First-principles data

Ir3Cr2B5 (space group No. 44) | r2SCAN | volume of the conventional unit cell (Z = 2) 199.4 Å³